Computed values

BeIn<sub>2</sub>Se<sub>4</sub> in I-42m was studied in r2SCAN+rVV10 shifted to the HSE06 gap, where its calculated excess of the optical onset over the energy gap equals 0.04 eV, its direct absorption edge (α = 10 μm⁻¹) equals 3.02 eV, its direct-transition absorption coefficient α(589 nm) equals 1.6 per μm and its theoretical maximum power conversion efficiency of a 0.5 μm thick solar cell from direct absorption equals 20.7 %.
Within DFT-r2SCAN, β-V2N in P-31m is found to have an average DOS within approximately ±0.2 eV of the Fermi level of 0.519 states/eV per atom.